Simulation summary

At the r2SCAN meta-GGA level, the 119Sn Mössbauer effect in Sr3In3Sn8 [Immm, #71] shows a ⟨δ⟩ relative to CaSnO3 or SnO2 of 2.54 mm/s.

At the r2SCAN meta-GGA level, the 119Sn Mössbauer spectrum of Ag12GaSn3 [P4/mmm] shows a ⟨δ⟩ relative to CaSnO3 or SnO2 of 2.14 mm/s.

At the r2SCAN+rVV10 level, the 119Sn Mössbauer spectrum of Sn4Te2SeS [P2/m] shows a ⟨δ⟩ relative to CaSnO3 or SnO2 of 3.60 mm/s.

At the r2SCAN meta-GGA level, the 119Sn Mössbauer effect in Ba2MgAu3Sn4 [P-4m2, #115] shows a ⟨δ⟩ relative to CaSnO3 or SnO2 of 2.09 mm/s.

According to r2SCAN meta-GGA, the 119Sn Mössbauer effect in Ba2Pd12Sn7 [P-3, #147] has a ⟨δ⟩ relative to CaSnO3 or SnO2 of 1.84 mm/s.

According to r2SCAN meta-GGA, the 119Sn Mössbauer effect in La6Sn3N2 [I4/mmm, #139] has a ⟨δ⟩ relative to CaSnO3 or SnO2 of 1.87 mm/s.

At the r2SCAN meta-GGA level, the 119Sn Mössbauer effect in Au4InSn3 [P2/c, #13] shows a ⟨δ⟩ relative to CaSnO3 or SnO2 of 2.41 mm/s.